Computed values

Formula & Theory & Result \\
\hline
P21212 Pd7Se4(110) on R-3m KNdTe2(10-14) & r2SCAN+rVV10 & shortest distance across 2.70 Å; interface dipole 1.24 eV \\
fcc Al(111)/cubic LaNi2(111) & r2SCAN+rVV10 & shortest distance across 2.41 Å \\
fcc Au(111)/hexagonal Nb3Te4(10-10) & r2SCAN+rVV10 & shortest distance across 2.70 Å \\
tetragonal CoPt(101)/rhombohedral CrBr3(0001) & r2SCAN+rVV10 & shortest distance across 2.71 Å; interface dipole -0.09 eV \\
Cmmm Ta5B6(010) on F-43m HoNiSb(100) & r2SCAN+rVV10 & shortest distance across 1.97 Å \\
rhombohedral AlF3(11-20)/trigonal SiO2(01-11), lattice match 3 & r2SCAN+rVV10 & shortest distance across 1.63 Å \\
Fm-3m MnO(100) on F-43m BP(100) & r2SCAN+rVV10 & shortest distance across 1.40 Å; interface dipole -1.91 eV \\
Fm-3m Th(111) on R-3m RbSmSe2(10-14) & r2SCAN+rVV10 & shortest distance across 3.09 Å \\
P21/m TaSe3(001) on I-43d Sc4C3(110) & r2SCAN+rVV10 & shortest distance across 2.63 Å; interface dipole 2.58 eV \\
tetragonal CoGa3(001)/orthorhombic PbZrO3(001) & r2SCAN+rVV10 & shortest distance across 1.96 Å; interface dipole 1.43 eV \\
bcc Ra(110)/eulytite-type Bi4Ge3O12(110) & r2SCAN+rVV10 & shortest distance across 2.62 Å; interface dipole -1.33 eV \\
Fd-3m TiW(100) [bcc (100)] on Pnma Sr3GeO(010) & r2SCAN+rVV10 & shortest distance across 1.84 Å \\
C15 ZrW2(110)/orthorhombic GdAlO3(001) & r2SCAN+rVV10 & shortest distance across 2.14 Å; interface dipole 0.732 eV \\
Fm-3m Co(100) on P4/nmm WO3(001) & r2SCAN+rVV10 & shortest distance across 2.01 Å; interface dipole -1.37 eV \\
I41/amd YSi2(001) on I-42m Ag2ZnSnS4(001) & r2SCAN+rVV10 & shortest distance across 2.47 Å; interface dipole -0.33 eV \\
fcc Au(110)/γ-Sr2GeSe4(010), lattice match 2 & r2SCAN+rVV10 & shortest distance across 2.55 Å; interface dipole 1.21 eV \\
chalcopyrite MgGeAs2(001)/cubic CuI(100) & r2SCAN+rVV10 & shortest distance across 2.30 Å \\
orthorhombic CoGe2(110)/cubic PbS(110) & r2SCAN+rVV10 & shortest distance across 2.16 Å \\
monoclinic HfTe3(001)/monoclinic Ga2O3(100) & r2SCAN+rVV10 & shortest distance across 3.31 Å; interface dipole -0.32 eV \\
fcc Co(111)/trigonal Ac2O3(0001) & r2SCAN+rVV10 & shortest distance across 1.96 Å; interface dipole 2.57 eV \\
trigonal Sc2C(01-11)/tetragonal Cu2HgGeS4(110) & r2SCAN+rVV10 & shortest distance across 1.98 Å; interface dipole -1.95 eV \\
bcc Ta(110)/tetragonal LuPO4(110) & r2SCAN+rVV10 & shortest distance across 2.15 Å; interface dipole 1.32 eV \\
P-4m2 Si3Ge(110) [diamond structure (100)] on R-3 BiI3(0001) & r2SCAN+rVV10 & shortest distance across 2.53 Å; interface dipole -0.24 eV \\
1T'-MoTe2(001)/trigonal HfS2(0001) & r2SCAN+rVV10 & shortest distance across 3.66 Å; interface dipole -0.49 eV \\